Computed values

According to r2SCAN, Nb4C3 (space group No. 139) has a heat of formation of -0.65 eV atom⁻¹. At the PBEsol level, Ag2AuCu5 (space group No. 65) shows a heat of formation of 0.05 eV atom⁻¹. At the r2SCAN level, Sc2SnO5 (space group No. 36) shows a heat of formation of -3.07 eV atom⁻¹. At the PBEsol+D3 level, BaCa3O4 (space group Cmmm) (remark: doubtful: it includes the strain energy of another functional's geometry) shows a heat of formation of -2.86 eV atom⁻¹. At the HSE06 level, La2Be2TiO7 (space group No. 113) shows a heat of formation of -3.29 eV atom⁻¹. At the r²SCAN+U level, K3MoO4 (space group Pmn21) shows a heat of formation of -1.95 eV atom⁻¹. According to r2SCAN, FeCu5Au6 (space group No. 71) has a heat of formation of -0.01 eV atom⁻¹. At the r²SCAN+rVV10 level, Nb3TeI7 (space group R3m) shows a heat of formation of -0.67 eV atom⁻¹. According to r2SCAN, K7TaAs4 (space group No. 31) has a heat of formation of -0.63 eV atom⁻¹. At the r2SCAN level, K2LiGaAs2 (space group No. 64) shows a heat of formation of -0.72 eV atom⁻¹. At the HSE06 level, Ta2Ru2VN5 (space group P-6m2) (remark: doubtful: it includes the strain energy of another functional's geometry) shows a heat of formation of -0.29 eV atom⁻¹. At the r2SCAN level, Mg3PdGa12 (space group P4/mmm) shows a heat of formation of -0.07 eV atom⁻¹. At the BEEF-vdW level, NbPt3S8 (space group P-3m1) (remark: doubtful: it relaxed to a cell whose proportions differ from the given one's by over 8%) shows a heat of formation of -0.45 eV atom⁻¹. At the r2SCAN level, Pb2Ni2O7 (space group No. 227) (no spin) shows a heat of formation of -0.90 eV atom⁻¹. According to SOGGA, Hf2CS MAX phase has a heat of formation of -1.47 eV atom⁻¹. According to LDA, Zr2AlC (space group No. 166) has a heat of formation of -0.71 eV atom⁻¹. According to r2SCAN, Eu2Mg3H10 (space group No. 12) has a heat of formation of -0.43 eV atom⁻¹. At the r²SCAN+U level, KLi6WO6 (space group No. 166) shows a heat of formation of -2.15 eV atom⁻¹. According to r²SCAN+rVV10, AgVP2Se6 (space group No. 1) has a heat of formation of -0.38 eV atom⁻¹. According to r2SCAN, Na2LiAlF6 (space group P21/c) has a heat of formation of -3.44 eV atom⁻¹. According to r2SCAN, Fe2Ni9Al (space group P4/mmm) has a heat of formation of -0.23 eV atom⁻¹. At the LDA level, MnFeHfSn2 (space group No. 119) shows a heat of formation of 0.17 eV atom⁻¹. At the r²SCAN+rVV10 level, (HCl)2(SeCl4) (space group No. 15) shows a heat of formation of -0.55 eV atom⁻¹. At the r²SCAN+rVV10 level, RbGe3As3 (space group Pnma) shows a heat of formation of -0.26 eV atom⁻¹.